r2SCAN+rVV10 run on Ba2PdSi (space group R3m) finished: volume = 37.2 Å³ per atom
r2SCAN run on Co3Ni (space group Pm-3m) finished: plasma frequency = 7.34 eV, rms Fermi velocity = 5.35 ×10⁵ m/s, resistivity times mean free path = 6.65 ×10⁻¹⁶ Ω m², spin polarisation of current = 56 %
HSE06+SOC run on Ba2HfS4 (space group I4/mmm) finished: undoped Seebeck coefficient with scattering by density of states (900 K) = -934 μV/K
PET-OMat-S (machine-learned potential) run on AlFe6Sn (space group P4/mmm), neutral point defect V_Sn, 32-atom host supercell, chemical potentials taken from the elemental phases finished: formation energy = 1.52 eV
HSE06 run on C24H24N2O2 (space group P-1) finished: computed band gap = 4.28 eV
PBEsol run on BrNaO2S (space group P21/m) finished: shortest distance between two atoms = 1.476 Å
r2SCAN run on HfMn5 (space group F-43m) finished: net magnetic moment = 0.00 μB per atom
r2SCAN+rVV10 run on AgInMg2Te4 (space group I-4) finished: density = 4.86 g/cm³, cohesive energy = 3.10 eV/atom
r2SCAN run on Sc2Pd9Ag (space group P4/mmm) finished: mean Bader charge (Sc) = 1.67 e, mean Bader charge (Pd) = -0.39 e, mean Bader charge (Ag) = 0.15 e
r2SCAN run on Br4Cl2LuRb3 (space group P-1) finished: mean distance from Br to its nearest neighbour = 2.763 Å
r2SCAN+rVV10 run on LiSbTe2 (space group R-3m), (10-17) slab finished: surface energy = 0.38 J/m²
HSE06 run on double perovskite Ba2MgO6W, point defect K_Ba (remark: further charges may be stable) finished: transition level above valence band (+1/0) = 0.34 eV, transition level below conduction band (+1/0) = 3.98 eV, transition level above valence band (0/-1) = 0.50 eV, transition level below conduction band (0/-1) = 3.82 eV
r2SCAN+rVV10 run on CdF4 (space group C2/m) finished: formation energy = -1.48 eV per atom
optB88-vdW run on Al3Co2 (space group P-3m1) finished: density of states within about 0.2 eV of the Fermi level = 0.801 states/eV per atom, shear modulus (Hill average) = 77.56 GPa, Young's modulus (Hill average) = 196.4 GPa, elastic constant C11 = 240.4 GPa, elastic constant C12 = 98.35 GPa, elastic constant C13 = 74.11 GPa
r2SCAN run on Ir2LaZr2 (space group I4/mmm) (remark: without LO-TO splitting) finished: highest zone-center phonon frequency = 225 cm⁻¹
r2SCAN run on Ca3N6YZr2 (space group C2/m) finished: field gradient Vzz (Y) = 5.25 ×10²¹ V/m², field gradient's asymmetry (Y) = 0.09, field gradient Vzz (Zr) = 1.91 ×10²¹ V/m², field gradient's asymmetry (Zr) = 0.12, quadrupole coupling size (Zr) = 8.11 MHz, highest NQR line (Zr) = 2.42 MHz